Q: What does HSE06 hybrid DFT give for Ge-site vanadium in calcium metagermanate in P-1 (2i site at (0.28, 0.77, 0.5))?
A: The (0/+) donor level above the valence band is 2.95 eV, the (0/+) donor level below the conduction band is 2.27 eV, the (-/0) acceptor level above the valence band is 4.59 eV, the (-/0) acceptor level below the conduction band is 0.63 eV, the (2-/-) double acceptor level above the valence band is 4.84 eV and the (2-/-) double acceptor level below the conduction band is 0.38 eV.

Task: estimate the r2SCAN meta-GGA result for anatase hafnium oxide (temperature: 600 K).
Answer: single-grain lattice thermal conductivity κl (a axis, 100 nm grain) 7.3 W/mK, lattice thermal conductivity along the b axis within a single 100 nm grain 7.3 W/mK and lattice thermal conductivity κL of an individual 100 nm crystallite along the c axis 3.2 W/mK